formula; space group; theory; result
Ba4BiTe2Br; I4/mmm; DFT (LDA); theoretical bandgap 0.50 eV
BaBr5K2Li; Cmc2_1, #36; r²SCAN+rVV10; "average QTAIM atomic volume of K 21.8 Å3; average QTAIM atomic volume of Li 3.8 Å3; average QTAIM atomic volume of Ba 27.1 Å3; average QTAIM atomic volume of Br 40.8 Å3"